TiV₂Ta₃Ge₃ in Amm2, no. 38 | MS1 | DOS within ~0.2 eV of EF 0.558 states/eV per atom | spin polarization near the Fermi level 42.19 % | highest spin moment of any atom 1.289 μB
Pt₇Pd₂ in P-31m, no. 162 | HISS | DOS within ~0.2 eV of EF 1.244 states/eV per atom
FeNi3 in I4/mmm | r2SCAN-L | DOS within ~0.2 eV of EF 0.766 states/eV per atom | spin polarization near the Fermi level -58.90 % | highest spin moment of any atom 2.918 μB [measured: Fe0.25Ni0.75 (Pm-3m): ordered moment = 3.1 μB (single crystal, for Fe, 300 K, atomically ordered, neutron scattering)]
Ta5Al in Cmmm | HSE06 | DOS within ~0.2 eV of EF 0.775 states/eV per atom | Hill shear modulus 59.79 GPa | Young's modulus (Voigt–Reuss–Hill average) 162.3 GPa | Hill-averaged Poisson ratio 0.357 | isotropic aggregate VP 4.295 km/s | isotropic aggregate VS 2.026 km/s
Sr₂Cu₂Ga in Immm, no. 71 | rSCAN | DOS within ~0.2 eV of EF 0.559 states/eV per atom
ThIr₂Ge₂ in P4/nmm, no. 129 | r2SCAN+D3(BJ)-ATM (remark: doubtful) | DOS within ~0.2 eV of EF 0.463 states/eV per atom
Y₂PdAuAl₄ in Amm2, no. 38 | HSEsol | DOS within ~0.2 eV of EF 0.199 states/eV per atom
Sc2TeS in P63/mmc, -1.2% biaxial strain in the (0001) plane | LDA | DOS within ~0.2 eV of EF 0.287 states/eV per atom | strain energy 3.110 meV/atom | average in-plane stress (tensile positive) -1.926 GPa
A15 Mo₃Ir, uniaxial strain ∥ [111]: -1% | LDA | DOS within ~0.2 eV of EF 1.135 states/eV per atom
Ti4W in I4/m | r²SCAN | DOS within ~0.2 eV of EF 1.516 states/eV per atom
Zr₃SnH in Pm-3m, no. 221 | BEEF-vdW | DOS within ~0.2 eV of EF 1.131 states/eV per atom
Ta₅Zr in Cmmm, no. 65 | rMS-RPBEl | DOS within ~0.2 eV of EF 1.489 states/eV per atom
Y₅Ga₄ in C2/m, no. 12, in the unit cell of La₅Ga₄ | PBEsol | DOS within ~0.2 eV of EF 0.884 states/eV per atom
Ni2AuZn in P4/mmm, at 5 GPa | HISS (remark: doubtful: the cell isn't fully relaxed) | DOS within ~0.2 eV of EF 0.250 states/eV per atom | spin polarization near the Fermi level -12.21 % | highest spin moment of any atom 0.996 μB